DFT results

- Ti2Mo2Ni (I4/mmm, #139): r²SCAN mean interband ε2 from 800 to 2500 nm 53